Task: estimate the Meep, on r2SCAN result for ZrBi in Cmcm.
Answer: wire-grid extinction ratio at 365 nm 37.3 dB and wire-grid transmittance at 365 nm 63 %

Task: estimate the Meep, on r2SCAN with the gap of HSE06 result for Hf2TiIr3Bi2Sb in I-4m2.
Answer: wire-grid extinction ratio at 365 nm 57.0 dB and wire-grid transmittance at 365 nm 57 %

Task: estimate the Meep, on r2SCAN result for Th7Rh3 in P6_3mc.
Answer: wire-grid extinction ratio at 365 nm 26.3 dB and wire-grid transmittance at 365 nm 66 %

Q: What does Meep, on r2SCAN+U with the gap of VASP's G0W0@r2SCAN give for Zn2Fe3CrO8 in R-3m (gap: G0W0, wavelength: 365, period: 100, width: 30, height: 150)?
A: The wire-grid extinction ratio at 365 nm is 3.6 dB and the wire-grid transmittance at 365 nm is 88 %.

Q: What does Meep, on r2SCAN give for Mn2Ga5 in P4/mbm?
A: The wire-grid extinction ratio at 365 nm is 36.4 dB and the wire-grid transmittance at 365 nm is 64 %.

Q: What does Meep, on r2SCAN with the gap of HSE06 give for spinel CdCr2Se4 in Fd-3m?
A: The wire-grid extinction ratio at 365 nm is 22.1 dB and the wire-grid transmittance at 365 nm is 69 %.

Task: estimate the Meep, on r2SCAN with the gap of HSE06 result for ScTaIr2BiSb in I-4.
Answer: wire-grid extinction ratio at 365 nm 52.0 dB and wire-grid transmittance at 365 nm 57 %